Task: estimate the EAM (force field) result for Mo8Pd (space group #139).
Answer: lowest optical phonon at the zone centre (negative if imaginary) 125.2 cm⁻¹